Calculated properties

Sc4SbTe3 (space group No. 139) by r2SCAN -> unit cell volume 408.5 Å³, number of atoms in the cell 16
YCd (space group No. 221) by PBEsol -> unit cell volume 50.15 Å³, number of formula units Z 1